{"formula": "B2Co3Ho", "sg": "P6/mmm, no. 191", "xc": "PBEsol+SOC", "remark": "doubtful: the cells may be in different spin or electronic states, so their differences needn't come from the stated change", "density of states within about 0.2 eV of the Fermi level [states/eV per atom]": 1.208, "largest orbital moment on one atom, in size [μB]": 4.116}
{"formula": "B3Cr2Y2", "sg": "C2/m, no. 12", "case": "using the Y2Cr2C3 cell parameters", "xc": "HSE", "density of states within about 0.2 eV of the Fermi level [states/eV per atom]": 0.527}
{"formula": "Ge3SiSn2", "sg": "P3m1, no. 156", "xc": "HSE", "density of states within about 0.2 eV of the Fermi level [states/eV per atom]": 0.021}
{"formula": "PbSiGe2", "sg": "C2/m", "case": "+1% uniaxial strain along [010]", "xc": "AM05", "density of states within about 0.2 eV of the Fermi level [states/eV per atom]": 0.076}
{"formula": "IrRuY", "sg": "Imma, no. 74", "case": "under biaxial strain of -3.6% in the (001) plane, other dimensions fixed", "xc": "r²SCAN", "remark": "doubtful: the average over energy may be far from the value at the Fermi level itself, and can even change the other way", "density of states within about 0.2 eV of the Fermi level [states/eV per atom]": 0.853}
{"formula": "Hg2Pb2STe3", "sg": "C2/m, no. 12", "xc": "LDA", "density of states within about 0.2 eV of the Fermi level [states/eV per atom]": 0.252}
{"formula": "211 MAX phase vanadium aluminum carbide", "case": "uniaxial strain ∥ [1-100]: +4.5%", "xc": "HSE", "density of states within about 0.2 eV of the Fermi level [states/eV per atom]": 0.443, "energy relative to the unstrained cell [meV/atom]": 20.68, "uniaxial stress, positive in tension [GPa]": 12.34}
{"formula": "IrPd3Cu4", "sg": "P4/mmm", "case": "on the lattice of IrPd3Zn4", "xc": "r²SCAN-L", "density of states within about 0.2 eV of the Fermi level [states/eV per atom]": 1.238}
{"formula": "In3PtSn2Y3", "sg": "P-62m, no. 189", "xc": "r²SCAN", "density of states within about 0.2 eV of the Fermi level [states/eV per atom]": 0.551}
{"formula": "NbRuSi", "sg": "I4mm, no. 107", "xc": "r²SCAN+D3(BJ)-ATM", "density of states within about 0.2 eV of the Fermi level [states/eV per atom]": 0.566, "mean Fermi velocity [10⁵ m/s]": 4.136, "Drude plasma energy (mean over directions) [eV]": 4.481, "Drude plasma energy (in the basal plane) [eV]": 4.678, "Drude plasma energy (along c) [eV]": 4.060, "resistivity times mean free path, ρλ (mean over directions) [10⁻¹⁶ Ω m²]": 11.26}
{"formula": "Pd7V", "sg": "I4/mmm, no. 139", "case": "+2% strain along the [110] axis, no transverse cell relaxation", "xc": "HSE", "density of states within about 0.2 eV of the Fermi level [states/eV per atom]": 0.427, "energy relative to the unstrained cell [meV/atom]": 5.168, "uniaxial stress, positive in tension [GPa]": 5.413}
{"formula": "IrRh7", "sg": "Fm-3m, no. 225", "xc": "r²SCAN", "density of states within about 0.2 eV of the Fermi level [states/eV per atom]": 1.258}
{"formula": "Sc2CH2", "sg": "P-3m1", "case": "+1% biaxial strain in the (0001) plane, other dimensions held", "xc": "HSE", "density of states within about 0.2 eV of the Fermi level [states/eV per atom]": 0.083, "energy relative to the unstrained cell [meV/atom]": 2.193, "mean in-plane stress, positive in tension [GPa]": 3.204}
{"formula": "V8W(1 0 1) surface", "sg": "I4/mmm, no. 139", "case": "11.3 Å thick film", "xc": "HSE", "density of states within about 0.2 eV of the Fermi level [states/eV per atom]": 0.858}
{"formula": "GeS2SiY4", "sg": "I-4m2, no. 119", "xc": "SCAN+rVV10", "remark": "doubtful: the average over energy may be far from the value at the Fermi level itself, and can even change the other way", "density of states within about 0.2 eV of the Fermi level [states/eV per atom]": 0.167}
{"formula": "Pt2In", "sg": "I4/mmm", "case": "at 15 GPa", "xc": "rVV10", "density of states within about 0.2 eV of the Fermi level [states/eV per atom]": 0.392, "mean Fermi velocity [10⁵ m/s]": 7.656}
{"formula": "CaCdPt2Sr", "sg": "Imm2, no. 44", "xc": "r²SCAN", "density of states within about 0.2 eV of the Fermi level [states/eV per atom]": 0.412}
{"formula": "Ti2GaC MAX phase", "sg": "P63/mmc", "case": "+2.4% uniaxial strain along [0001]", "xc": "LDA", "density of states within about 0.2 eV of the Fermi level [states/eV per atom]": 0.355}
{"formula": "Co3IrRu", "sg": "R3m, no. 160", "xc": "LDA", "density of states within about 0.2 eV of the Fermi level [states/eV per atom]": 1.409, "spin polarisation near the Fermi level [%]": -11.35, "largest spin moment on one atom [μB]": 1.414}
{"formula": "InSSeZr(11-20) surface", "sg": "R3m, no. 160", "case": "7.2 Å thick film", "xc": "HSE", "density of states within about 0.2 eV of the Fermi level [states/eV per atom]": 0.321}
{"formula": "V3Mo2", "sg": "R-3m", "xc": "GGA-PBEsol", "density of states within about 0.2 eV of the Fermi level [states/eV per atom]": 0.859, "shear modulus (Hill average) [GPa]": 76.07, "Young's modulus (Hill average) [GPa]": 205.6, "elastic constant C11 [GPa]": 330.3, "elastic constant C12 [GPa]": 175.9, "elastic constant C13 [GPa]": 193.4}
{"formula": "HgPSb", "sg": "P3m1, no. 156", "xc": "HSE", "density of states within about 0.2 eV of the Fermi level [states/eV per atom]": 0.248, "mean Fermi velocity [10⁵ m/s]": 10.75}
{"formula": "Fe6GaGe", "sg": "P4/mmm, no. 123", "case": "under biaxial strain of +3% in the (001) plane", "xc": "rSCAN", "density of states within about 0.2 eV of the Fermi level [states/eV per atom]": 0.450, "spin polarisation near the Fermi level [%]": 0.46, "largest spin moment on one atom [μB]": 2.647, "energy relative to the unstrained cell [meV/atom]": 7.479, "mean in-plane stress, positive in tension [GPa]": 2.947}
{"formula": "CNbZr", "sg": "P-62m, no. 189", "xc": "HSE", "density of states within about 0.2 eV of the Fermi level [states/eV per atom]": 0.631}
{"formula": "Mg5Ag4Zn", "sg": "P4/mmm", "case": "(110) surface, 9.4 Å film", "xc": "HSE", "density of states within about 0.2 eV of the Fermi level [states/eV per atom]": 0.286}
{"formula": "Pt3V2Zn", "sg": "P4/mmm, no. 123", "xc": "v2-sregTM", "density of states within about 0.2 eV of the Fermi level [states/eV per atom]": 0.593}
{"formula": "CNbTi(11-20) surface", "sg": "R3m, no. 160", "case": "7.7 Å thick film", "xc": "WC", "density of states within about 0.2 eV of the Fermi level [states/eV per atom]": 0.934}
{"formula": "Ni3W", "sg": "P6_3/mmc, no. 194", "xc": "HSE", "density of states within about 0.2 eV of the Fermi level [states/eV per atom]": 0.523, "shear modulus (Hill average) [GPa]": 108.8, "Young's modulus (Hill average) [GPa]": 286.7, "elastic constant C11 [GPa]": 434.6, "elastic constant C12 [GPa]": 209.5, "elastic constant C13 [GPa]": 146.3}
{"formula": "Heusler Co2FeGa", "xc": "r²SCAN", "density of states within about 0.2 eV of the Fermi level [states/eV per atom]": 0.386, "mean Fermi velocity [10⁵ m/s]": 5.010, "spin polarisation near the Fermi level [%]": -5.34, "largest spin moment on one atom [μB]": 2.915}
{"formula": "Al3MnRh2", "sg": "P4/mmm, no. 123", "case": "under biaxial strain of +0.75% in the (001) plane", "xc": "HISS", "density of states within about 0.2 eV of the Fermi level [states/eV per atom]": 0.198, "spin polarisation near the Fermi level [%]": -33.62, "largest spin moment on one atom [μB]": 3.884, "energy relative to the unstrained cell [meV/atom]": 0.996, "mean in-plane stress, positive in tension [GPa]": 1.700}
{"formula": "Al4FeNiRu2", "sg": "P4mm, no. 99", "xc": "r²SCAN", "density of states within about 0.2 eV of the Fermi level [states/eV per atom]": 0.501, "spin polarisation near the Fermi level [%]": -29.86, "largest spin moment on one atom [μB]": 2.199}
{"formula": "Ag4Mg3Sc", "sg": "P4/mmm, no. 123", "xc": "GGA-PBEsol", "density of states within about 0.2 eV of the Fermi level [states/eV per atom]": 0.471}